{"compound": "trigonal LiMgCrF6", "space_group": "No. 163", "method": "r2SCAN+U shifted to the HSE06 gap", "ordinary-ray index of refraction at a wavelength of 589 nm": 1.50, "RI at 589 nm (along c)": 1.48}
{"compound": "Mn2FeGe3", "space_group": "Cmmm", "method": "DFT-r2SCAN", "shear modulus μ [GPa]": 84, "Young's modulus (Y) [GPa]": 206}
{"compound": "Fddd TiSi2(010)/Pnma ScAlO3(110) interface", "method": "r2SCAN+rVV10", "remark": "this method failed a lab check: work of separation", "work per unit area to separate the interface into two free surfaces [J/m2]": 1.94}
{"compound": "Cs3(HSeO4)(SeO4)", "space_group": "P21/m", "system": "(001) surface, ending in O over Cs", "method": "DFT-r2SCAN", "height of occupied surface states above the valence-band maximum (VBM) [eV]": 0.17, "tensile surface stress τ averaged over in-plane directions [N/m]": 0.3}
{"compound": "orthorhombic MgRuSn2", "space_group": "No. 63", "method": "DFT-r2SCAN", "D(E_F) [per eV per atom]": 0.24}
{"compound": "delafossite YCuO2", "space_group": "R-3m", "method": "DFT-r2SCAN", "elastic modulus c11 [GPa]": 192, "elastic modulus c12 [GPa]": 68.3, "elastic modulus c13 [GPa]": 93.2, "elastic modulus c33 [GPa]": 288, "elastic modulus c44 [GPa]": 14.5, "elastic modulus c14 [GPa]": -2.1}
{"compound": "monoclinic CrV2(PO4)3", "space_group": "No. 15", "method": "r2SCAN+U", "EFG tensor eigenvalue V_zz for Cr [×10²¹ V/m²]": -1.72, "asymmetry parameter η of the Cr EFG tensor": 0.62, "abs(C_Q) for Cr [MHz]": 6.25, "maximum chromium nuclear quadrupole resonance (NQR) frequency [MHz]": 3.32, "EFG tensor eigenvalue V_zz for V [×10²¹ V/m²]": 6.99, "asymmetry parameter η of the V EFG tensor": 0.97}
{"compound": "cubic HfFeIrAl", "space_group": "No. 216", "method": "DFT-r2SCAN", "vibrational contribution to the free energy at 50 K [meV/atom]": 38, "vibrational contribution to the free energy at 100 K [meV/atom]": 36, "vibrational contribution to the free energy at 200 K [meV/atom]": 22, "vibrational contribution to the free energy at 298 K [meV/atom]": -2, "vibrational contribution to the free energy at 600 K [meV/atom]": -119, "vibrational contribution to the free energy at 1000 K [meV/atom]": -332}
{"compound": "tetragonal Ag3Sn", "space_group": "No. 139", "method": "DFT-r2SCAN", "rms Fermi velocity [×10⁶ m/s]": 1.06, "electron–phonon coupling-weighted log-average phonon energy ħω_log [meV]": 8.1, "Allen–Dynes root-mean-square phonon frequency ω_2 [meV]": 9.9, "EPC constant λ × second moment of the phonon energy ⟨ω²⟩ [meV²]": 43, "phonon energy at 50% of the integrated e-ph coupling strength λ [meV]": 8.7, "energy of the highest-frequency phonon mode [meV]": 18}
{"compound": "mitrofanovite Pt3Te4", "space_group": "No. 166", "system": "Sn at infinite dilution", "method": "r2SCAN+rVV10", "remark": "it replaces Te", "solution energy at the solubility limit [eV]": 0.69, "change in volume on solute incorporation [Å³ per solute atom]": -0.5}
{"compound": "monoclinic CsMn2InBr6", "space_group": "No. 15", "method": "r2SCAN+U+rVV10", "d_NN(Mn–Br) [Å]": 2.46, "d_NN(In–Br) [Å]": 3.17, "d_NN(Cs–Br) [Å]": 3.62}
{"compound": "Au2(SeO3)2(SeO4)", "space_group": "Cmc21", "method": "r2SCAN+rVV10 with HSE06 band edges", "p-type Fermi-level pinning energy relative to the valence band maximum [eV]": 0.56, "n-type doping limit (E_CBM − E_F) [eV]": -1.17}
{"compound": "tetragonal Sc2IrAu", "space_group": "No. 123", "method": "DFT-r2SCAN", "optical absorption per unit volume of a small spherical particle in water between 400 and 700 nm [μm²/μm³]": 23, "optical absorption per unit volume of a small spherical particle in water between 700 and 1350 nm [μm²/μm³]": 6.3}
{"compound": "cubic La3PbC", "space_group": "No. 221", "method": "DFT-r2SCAN", "dimensionless electron–phonon coupling (EPC) strength λ": 0.73, "proportion of the total e-ph coupling strength λ carried by the three lowest-lying branches [%]": 23, "T_c [K]": 3.6, "anisotropic T_c [K]": 4.6, "superconducting transition temperature from the McMillan formula [K]": 4.2, "critical temperature T_c estimated with the Allen–Dynes equation [K]": 4.3}
{"compound": "Sr5W3O14", "space_group": "Aea2", "method": "DFT-HSE06", "computed band gap E_g [eV]": 3.84}
{"compound": "Zr5Pb3 on ZnSe(001)", "method": "DFT-r2SCAN", "energy per unit interface area [J/m2]": -0.21}
{"compound": "tetragonal BaMg2Si2", "space_group": "No. 139", "system": "(101) face, top layer a half layer of Ba, then Mg", "method": "DFT-r2SCAN", "work function Φ [eV]": 1.93}
{"compound": "cubic scandium oxide", "system": "p-type carriers", "method": "HSE06 + SOC", "peak τ-scaled power factor σS²/τ at 300 K [×10¹⁰ W/(m K² s)]": 20, "peak τ-scaled power factor σS²/τ at 600 K [×10¹⁰ W/(m K² s)]": 25, "peak τ-scaled power factor σS²/τ at 900 K [×10¹⁰ W/(m K² s)]": 26}
{"compound": "monoclinic LaHfTaN3", "space_group": "No. 11", "method": "DFT-r2SCAN", "mean La Bader volume [Å^3]": 17.7, "mean Hf Bader volume [Å^3]": 11.7, "mean Ta Bader volume [Å^3]": 13.0, "mean N Bader volume [Å^3]": 12.3}
{"compound": "InGa3P3As", "space_group": "R3m", "system": "-1.5% biaxial strain in the (0001) plane, other dimensions held", "method": "DFT-HSE06", "softest optical mode frequency at q = 0 (negative if unstable) [cm⁻¹]": 46.31}
{"compound": "Mg2Ag3Au4", "space_group": "C2/m", "method": "DFT-r2SCAN", "Ag 4d PDOS at E_F (states/eV/Ag atom)": 0.035, "Au 5d PDOS at E_F (states/eV/Au atom)": 0.052}
{"compound": "orthorhombic Sr2ZrO4", "space_group": "No. 55", "system": "O monovacancy, 4g site at (0.21, 0.05, 0)", "method": "r2SCAN with HSE06 band edges", "remark": "further charges may be stable", "(2+/+) double donor level above the valence band [eV]": 3.15, "(2+/+) double donor level below the conduction band [eV]": 1.96, "(+/0) donor level above the valence band [eV]": 4.14, "(+/0) donor level below the conduction band [eV]": 0.97}
{"compound": "rhombohedral ordered Cd0.8Zn0.2S", "space_group": "No. 160", "method": "DFT-r2SCAN", "remark": "signs depend on the cell's orientation", "piezoelectric coefficient d15 [pC/N]": -8.1, "piezoelectric coefficient d22 [pC/N]": -2.6, "piezoelectric coefficient d31 [pC/N]": -2.8, "piezoelectric coefficient d33 [pC/N]": 5.1}
{"compound": "monoclinic BaAg2GeS3Se", "space_group": "No. 4", "system": "under biaxial strain of -2% in the (100) plane", "method": "DFT-r2SCAN", "V/N [Å3/atom]": 24.4}
{"compound": "monoclinic MgPt2Si2", "space_group": "No. 12", "system": "(010) face, 10.3 Å thin film", "method": "DFT-r2SCAN", "mean nearest-neighbour distance [Å]": 2.444, "slab thickness between the outermost nuclei [Å]": 9.321, "shortest nearest-neighbor distance [Å]": 2.321}
{"compound": "tetragonal FePd2ZnP", "space_group": "No. 129", "system": "double counting: fixed, bands: pbesol, kelvin: 600", "method": "PBEsol+DMFT at 600 K with a fixed double counting", "magnetic-ion contribution to the states at the poorer edge of the DMFT gap (0 if there is no gap or a wide band sets it) [%]": 0.00}
{"compound": "alpha-potassium tetrafluoroargentate(II)", "method": "DFT-r2SCAN", "mean K Bader volume [Å^3]": 19.9, "mean Ag Bader volume [Å^3]": 14.2, "mean F Bader volume [Å^3]": 16.3}
{"compound": "tetragonal ThAgAsO", "space_group": "No. 129", "method": "DFT-r2SCAN", "m_e* [m₀]": 0.23}
{"compound": "orthorhombic BaCu2Si2O7", "space_group": "No. 62", "method": "DFT-r2SCAN", "shear modulus μ [GPa]": 43.2, "Young's modulus (Y) [GPa]": 112, "ν": 0.30, "crystal density [g/cc]": 4.60, "bulk modulus −V(∂P/∂V) [GPa]": 90.2, "universal anisotropy index A^U": 0.96}
{"compound": "beta-silicon nitride", "space_group": "No. 176", "system": "defect pair of a Ge-on-Si substitution and a Ge-on-Si substitution", "method": "DFT-r2SCAN", "remark": "Ge_Si–Ge_Si(-4) has rearranged away from the named sites; Ge_Si–Ge_Si(-4) may not be converged; some electrons of Ge_Si–Ge_Si(-4) may be the host's own", "metastable (3−/4−) transition level above the valence band [eV]": 4.02}
{"compound": "tetragonal MnFe2F8", "space_group": "No. 121", "method": "r2SCAN+U and HSE06", "maximum longitudinal piezoelectric coefficient e_33* [C/m²]": 1.62, "maximum d_33 over all directions [pC/N]": 22.7, "absolute value of the hydrostatic piezoelectric charge coefficient [pC/N]": 0.0, "largest longitudinal open-circuit electric field per unit uniaxial stress [mV m/N]": 112, "maximum k_t² [%]": 10.5, "maximum thickness-shear electromechanical coupling coefficient k² [%]": 36.8}
{"compound": "Sc3Ti3Rh4In6", "space_group": "Amm2", "method": "vdW-DF-C09", "density of states within about 0.4 eV of the Fermi energy [states/eV per atom]": 0.639}